{"formula": "Ni2MnSe6", "sg": "C2/m", "xc": "r²SCAN + spin-orbit coupling", "magnetic hardness parameter κ": 1.95, "theoretical maximum energy product [kJ/m³]": 8, "total spin magnetisation (μ₀M_spin) [T]": 0.21}